{"compound": "KAs4O6I", "space_group": "P6/mmm", "method": "MS2", "conventional cell volume (Z = 1) [Å³]": 225.5}
{"compound": "orthorhombic Ta2Zr2SiGe", "space_group": "Imma, #74", "method": "r²SCAN+SOC", "unit cell volume [Å³]": 441.1, "number of formula units Z": 4, "volume per atom [Å³]": 18.38}
{"compound": "rhombohedral Pt2NaSe3", "space_group": "R-3m, #166", "method": "DFT-HSE06", "unit cell volume (hexagonal axes) [Å³]": 842.0, "number of formula units Z": 6}
{"compound": "orthorhombic VK2AsO5", "space_group": "Pma2, #28", "method": "DFT-r2SCAN", "unit-cell volume (18 atoms) [Å³]": 324.5, "volume per atom [Å³]": 18.03}
{"compound": "tetragonal ZnNaAs", "space_group": "P4/nmm, #129", "method": "DFT-PBEsol", "unit cell volume (Z = 2) [Å³]": 119.6}
{"compound": "MgZn4S5", "space_group": "R3m", "method": "DFT-PBEsol", "volume of the conventional unit cell (hexagonal axes) [Å³]": 595.8, "number of formula units Z": 3}
{"compound": "hexagonal CoTbGeH2", "space_group": "P6_3/mmc, #194", "method": "DFT-PBEsol", "unit-cell volume [Å³]": 113.2, "number of formula units Z": 2}
{"compound": "orthorhombic Al2In2N3As", "space_group": "Pmm2, #25", "method": "SevenNet-l3i5 (machine-learned potential)", "remark": "doubtful: it relaxed to a cell whose proportions differ from the given one's by over 8%", "unit-cell volume (Z = 1) [Å³]": 124.3}
{"compound": "NaSbF6", "space_group": "Fm-3m", "method": "DFT (LDA)", "conventional cell volume (32 atoms) [Å³]": 554.3, "volume per atom [Å³]": 17.32}
{"compound": "hexagonal SnCrO2", "space_group": "P6_3/mmc, #194", "method": "PET-OMat-S (machine-learned potential)", "cell volume [Å³]": 111.5, "number of formula units Z": 2}
{"compound": "hexagonal Sr3AsP2", "space_group": "P-62m, #189", "method": "DFT-HSE06", "unit cell volume (Z = 2) [Å³]": 351.1}
{"compound": "orthorhombic WO2Br", "space_group": "Imm2, #44", "method": "DFT-r2SCAN", "unit cell volume [Å³]": 309.3, "number of atoms in the cell": 16}